Computed values

[HSEsol] B1 PbSe: static permittivity = 226 [experiment: static permittivity 227 (NaCl type, 77 K)]
[DFT-PBEsol] Sc2CuAgSn2S6 (space group Cm) (remark: doubtful): static permittivity = 40
[DFT-r2SCAN] inverse spinel O4SnZn2 (space group No. 74): static permittivity = 11
[N12] BC4CuN4 (space group No. 215), +2.4% biaxial strain in the (111) plane: static permittivity = 3
[DFT-r2SCAN] BiLuO6Ra2 (space group No. 12), on the lattice of Ra2LaBiO6 (remark: doubtful): static permittivity = 40
[PBEsol+U] CoF6Sn (space group No. 148): static permittivity = 6
[DFT-r2SCAN] As4FeSi4 (space group No. 1): static permittivity = 19
[r²SCAN and r²SCAN+rVV10] vacancy-ordered double perovskite Cs2I6Te: static permittivity = 9